Calculated properties

| crystal | space group | system | method | result |
|---|---|---|---|---|
| monoclinic Al3GaN3P | No. 8 | +1.5% (010) biaxial strain | HISS | volume 12.9 Å³ per atom |
| orthorhombic Zn3Sr2O5 | No. 71 | - | hybrid DFT (HSE06) | calculated band gap 2.00 eV |